DFT-r2SCAN gives AlLa4Zn2 (space group R-3m) a magnetization M of 0.0 Bohr magnetons per atom.